DFT results

monoclinic LaAuSnTe3 (P21/m, #11) / HSE06 / theoretical direct band gap: 1.21 eV / theoretical Eg^SOC: 0.81 eV / theoretical Eg^dir (with SOC): 1.15 eV
tetragonal Rb2CaMgSb2 (P-4m2, #115), in the Rb2CaMgBi2 lattice / r²SCAN / C33: 23.30 GPa / C44: 8.08 GPa / Poisson's ratio (Voigt–Reuss–Hill average): 0.224 / polycrystalline longitudinal sound velocity: 3.045 km/s / transverse acoustic velocity vT in polycrystalline form: 1.816 km/s / elastic Debye temperature θD: 176.0 K
ThCr2Si2-type SrPd2Sb2(001) surface, terminated by half a plane of Sr, with Sb beneath / r²SCAN / work function: 2.63 eV
orthorhombic Sr2CaMoO6 (Pmmn, #59) / r²SCAN (remark: has imaginary modes) / largest imaginary phonon frequency: -163 cm-1 / high-frequency edge of the phonon DOS: 848 cm-1 / highest long-wavelength LO phonon frequency ωLO: 846 cm-1